crystal	symmetry	system	theory	computed smallest direct gap [eV]
Cd2Zn2S3Se	Pmm2	-	DD-PBE0	2.306
Pb₂STe	R3̄m	pressure: 2 GPa	LDA	0.219
dolomite MgCaC₂O₆	-	uniaxial strain ε = +0.5% along [0001]	GLLB-SC	9.008
PAt₃	R3̄	-	LDA	1.324